Calculated properties

Hf4S12Sc2Sr (space group P-31m)
functional: r2SCAN+rVV10
cell volume: 451.4 Å³
number of formula units Z: 1
volume per atom: 23.76 Å³

ZrTa2Be2C4 (space group R-3m)
functional: r²SCAN
cell volume V (hexagonal axes): 273.5 Å³
number of formula units Z: 3
volume per atom: 10.13 Å³

L21 AlMnPd2
functional: r²SCAN
volume of the conventional unit cell (16 atoms): 232.6 Å³
volume per atom: 14.54 Å³

As2Ga5PSb2 (space group Imm2)
functional: HSE
cell volume: 492.4 Å³
number of atoms in the cell: 20

AlPd8 (space group I4/mmm)
functional: PET-MAD-S 1.6 (machine-learned potential)
cell volume V: 264.4 Å³
number of formula units Z: 2

MoN2Nb (space group P-3m1)
functional: r²SCAN
unit cell volume (4 atoms): 41.59 Å³

fcc Co
functional: GGA-PBEsol
unit-cell volume: 41.60 Å³
number of atoms in the cell: 4
volume per atom: 10.40 Å³

CuKSe (space group P6_3/mmc)
functional: GGA-PBEsol
volume of the conventional unit cell: 141.8 Å³
number of formula units Z: 2

KLaZr2O6 (space group I-42m)
functional: GGA-PBEsol
cell volume V (20 atoms): 273.6 Å³
volume per atom: 13.68 Å³

InNTi2 (space group R-3m)
functional: r²SCAN
volume of the unit cell (hexagonal axes): 172.1 Å³
number of formula units Z: 3

D019 Ir3Mo
functional: AM05
unit cell volume (Z = 2): 112.9 Å³

Mg2IrGe (space group P63/mmc)
functional: r²SCAN
unit cell volume (Z = 2): 138.1 Å³

Pb3O4 (space group P42/mbc)
functional: PBE0
unit cell volume (Z = 4): 527.8 Å³
volume per atom: 18.85 Å³

alpha-FeNaO2 (space group R-3m)
functional: r2SCAN+U
conventional cell volume (hexagonal axes, 12 atoms): 127.4 Å³

Pt2S2Se4Ti (space group P-3m1)
functional: GFN1-xTB (tight binding)
remark: doubtful: it relaxed to a cell whose proportions differ from the given one's by over 8%
unit cell volume (9 atoms): 162.4 Å³

MnTi4Zr (space group C2/m)
functional: r²SCAN
volume of the unit cell: 201.8 Å³
number of atoms in the cell: 12
volume per atom: 16.82 Å³

Mg3Co5O8 (space group P3m1)
functional: rigid-ion Morse (force field)
remark: not the ground state
cell volume V (Z = 1): 192.2 Å³
volume per atom: 12.01 Å³

BiMoTi4 (space group C2/m)
functional: PET-MAD-S 1.6 (machine-learned potential)
unit cell volume: 212.9 Å³
number of formula units Z: 2

GeSn (space group Pmma)
functional: SOGGA
conventional cell volume: 112.9 Å³
number of atoms in the cell: 4

BiCaLi (space group Pnma)
functional: r²SCAN
volume of the conventional unit cell (12 atoms): 312.6 Å³

Al4Nb4VW3 (space group P2/m)
functional: MACE-MPA-0 (machine-learned potential)
cell volume V: 198.3 Å³
number of atoms in the cell: 12

BrEuH (space group P4/nmm)
functional: r²SCAN
unit-cell volume (6 atoms): 124.6 Å³

TaRh3Co3Al (space group Amm2)
functional: r²SCAN
volume of the conventional unit cell (Z = 2): 205.2 Å³

Pt2SSe3 (space group P2/m)
functional: GFN1-xTB (tight binding)
remark: doubtful: this method may have relaxed the cell to another structure than the given one
cell volume V: 222.6 Å³
number of formula units Z: 2
volume per atom: 18.55 Å³